| Crystal | Case | Theory | Remark | Result |
|---|---|---|---|---|
| amorphous La40O60 (at.%) | Co_i, mean across sites | HSE06 | this method missed its lab check; a learned potential made the glass | vertical level above valence band (charge +1 to +2) 1.32 eV; vertical level below conduction band (charge +1 to +2) 3.45 eV; vertical level above valence band (charge 0 to +1) 2.90 eV; vertical level below conduction band (charge 0 to +1) 1.87 eV |
| amorphous GeO2 | La on Ge's site, mean over sites | HSE06 | this method missed its lab check; a learned potential made the glass | vertical level above valence band (charge 0 to -1) 4.47 eV; vertical level below conduction band (charge 0 to -1) 0.77 eV; vertical level above valence band (charge -1 to 0) 0.80 eV; vertical level below conduction band (charge -1 to 0) 4.43 eV |
| amorphous Ta2O5 | interstitial N, mean over sites | HSE06 | this method missed its lab check; a learned potential made the glass | vertical level above valence band (charge +1 to 0) 4.30 eV; vertical level below conduction band (charge +1 to 0) 0.59 eV; vertical level above valence band (charge 0 to +1) 0.63 eV; vertical level below conduction band (charge 0 to +1) 4.26 eV; vertical level above valence band (charge 0 to -1) 4.42 eV; vertical level below conduction band (charge 0 to -1) 0.47 eV |
| amorphous Si40N40O20 (at.%) | C_O, mean across sites | HSE06 | this method missed its lab check in oxides; a learned potential made the glass; only 3 of 6 sites gave a value | vertical level above valence band (charge 0 to +1) 0.33 eV; vertical level below conduction band (charge 0 to +1) 4.34 eV |